Calculated properties

| Formula | Space group | Case | Theory | Remark | Result |
|---|---|---|---|---|---|
| Ta2Co2Ag | P4/mbm | - | DFT-HSE06 | - | cell volume per atom 14.5 Å3/atom |
| Li2CaZrCl8 | P-1 | - | r²SCAN+rVV10 | - | cell volume per atom 24.9 Å3/atom |
| monoclinic HfO2 | - | Sc incorporated on the Hf sublattice neighboring Y incorporated on the Hf sublattice | DFT-HSE06 | - | pair binding energy (Fermi level in the middle of the gap, > 0 is attractive) -0.17 eV; pair binding energy (Fermi level at the conduction band minimum, > 0 is attractive) -0.17 eV; pair binding energy (neutral defects, > 0 is attractive) 1.13 eV |
| K4Cr2O7 | C2, monoclinic | - | r²SCAN+U | - | E_above_hull 59 meV/atom; ρ_calc 2.80 g cm⁻³ |
| V2CrGe | P42/mmc | (001) surface, ending in half a plane of Cr over V2Ge | DFT-r2SCAN | - | atom-projected moment m of the Cr atoms closest to the surface 3.30 μB |
| La5InS8 | I-4, tetragonal | - | DFT-r2SCAN | - | ε∞ 8.24; vibrational part of the static dielectric constant 20.9; index of refraction 2.87; n_max − n_min 0.042; sub-bandgap reflectance 0.234; electronic polarizability 57.9 Å³ per formula unit |
| MgS(100) deposited on ScN(100) | - | - | r²SCAN+rVV10 with HSE06 band edges | - | VBM of the film relative to the substrate -1.22 eV; CBM of the film relative to the substrate 1.69 eV |
| BaTa2Nb2O6 | P4/mmm | - | DFT-r2SCAN | - | N(EF) including spin-orbit coupling 0.17 per eV per atom |
| TiAu4 | I4/m | - | DFT-HSE06 | - | calculated energy gap 0.00 eV |
| In3BiTe4 | I4/mmm, tetragonal | - | r²SCAN+SOC | - | cell volume per atom 31.7 Å3/atom |
| double perovskite Ba2MgWO6 | Fm-3m | Ba vacancy, in the growth that favours it most | r²SCAN with HSE06 band edges | further charges may be stable | E_form (EF at midgap) 1.50 eV |
| Pb7Bi4Te11Se2 | P-1, triclinic | temperature: 600, bands: hse06, doping: 19 | Boltzmann transport at a constant relaxation time (r²SCAN's bands fitted to HSE06's, with spin-orbit coupling) | - | Seebeck coefficient at 600 K and an electron concentration of 10¹⁹ cm⁻³ in the constant relaxation time approximation -348 μV/K; conductivity mass of electrons (n = 10¹⁹ cm⁻³, T = 600 K) 0.27 m₀; n-type complexity factor Nv*K* at 600 K and n = 10¹⁹ cm⁻³ 4.7; (S²σ)_max for electron doping (CRTA, τ = 10 fs, T = 600 K) 27.9 μW/(cm K²); (S²σ)_max for electron doping along the highest-PF axis (CRTA, τ = 10 fs, T = 600 K) 34.7 μW/(cm K²); n-type PF_best/PF_worst at 600 K and the optimal doping for the best axis 1.5 |